Calculated properties

BaPdTe in Cmcm
functional: r2SCAN meta-GGA
volume of the unit cell (Z = 4): 353.1 Å³
volume per atom: 29.42 Å³